amorphous C85Si15 at 2.808 g/cm³ | r2SCAN+rVV10 (remark: a learned potential made the glass) | harmonic heat capacity (500 K) 1.15 J/(g K) | harmonic heat capacity (600 K) 1.28 J/(g K)
HfO₂–Nb₂O₅–TiO₂–La₂O₃ glass (39.2 mol% HfO₂, 17.6 mol% Nb₂O₅, 30.1 mol% TiO₂, 13.1 mol% La₂O₃) | r2SCAN+rVV10 (remark: a learned potential made the glass) | harmonic heat capacity (100 K) 0.160 J/(g K) | harmonic heat capacity (150 K) 0.240 J/(g K) | harmonic heat capacity (200 K) 0.301 J/(g K) | harmonic heat capacity (250 K) 0.347 J/(g K) | harmonic heat capacity (300 K) 0.381 J/(g K) | harmonic heat capacity (400 K) 0.425 J/(g K)
Nb₂O₅–Ga₂O₃ glass (55 mol% Nb₂O₅, 45 mol% Ga₂O₃) | r2SCAN+rVV10 (remark: a learned potential made the glass) | harmonic heat capacity (500 K) 0.579 J/(g K) | harmonic heat capacity (600 K) 0.601 J/(g K)
amorphous Al80Mg20 oxynitride with 9% N | r2SCAN+rVV10 (remark: a learned potential made the glass) | harmonic heat capacity (100 K) 0.237 J/(g K) | harmonic heat capacity (150 K) 0.415 J/(g K) | harmonic heat capacity (200 K) 0.572 J/(g K) | harmonic heat capacity (250 K) 0.700 J/(g K) | harmonic heat capacity (300 K) 0.802 J/(g K) | harmonic heat capacity (400 K) 0.941 J/(g K)